Calculated properties

compound; space group; case; theory; result
Ag₃Sn (100) on a rhombohedral InSe (0001) substrate; -; -; r2SCAN+rVV10; "minimum distance across the interface d_min 2.98 Å; interface dipole Δ 0.14 eV"
Sc₂Pt₂Au; P4/mbm; -; r²SCAN; atomic volume 18.3 Å^3/atom
Cs₂Hg₂GeI₄; I4/mmm; -; r2SCAN+rVV10; "average Bader charge of Cs 0.80 e; average Bader charge of Hg 0.05 e; average Bader charge of Ge 0.66 e; average Bader charge of I -0.59 e"
BiGaHf₂O₈; P2; -; r²SCAN; atomic volume 11.9 Å^3/atom
LaMnInSe₃; P2₁/m; -; r2SCAN+rVV10; "occupied In 5s band center relative to the valence band maximum -3.28 eV; In 5p electron count per atom (filled states) 1.0; Se 4p electron count per atom (filled states) 4.7; occupied Se 4p band center relative to the valence band maximum -2.73 eV"
inverse trirutile Mn₂TeO₆; P4₂/mnm; -; r2SCAN+U; bulk modulus 175 GPa
Cs₂SrPuCl₆; Pmmn; -; r2SCAN+U; atomic volume 36.5 Å^3/atom
Mn2Fe(CN)6; P-31m; (11-20) surface, ending in N (out of C2N) over half a plane of C, 2 N, 2 C (out of C2N) and Mn2Fe, from the bulk band edges; r²SCAN; VBM depth below vacuum 8.21 eV
ScZnRhO4; Imma; -0.75% biaxial strain in the (100) plane; r²SCAN; "longest Rh bond length in the first coordination shell 2.068 Å; strain along the (100) plane normal 0.696 %"
BeHF; I2₁2₁2₁; (100) biaxial strain, ε∥ = -3%, ε⊥ = 0; r²SCAN; ε(0) 3.6
NaTlWS₄; P2₁/m; -; r2SCAN+rVV10; "theoretical direct band gap 2.09 eV; theoretical electronic band gap Eg with SOC included 2.03 eV"
Na4Zn3V3O12Cl; P-43n; -; r²SCAN; formation energy from the elements -2.24 eV/atom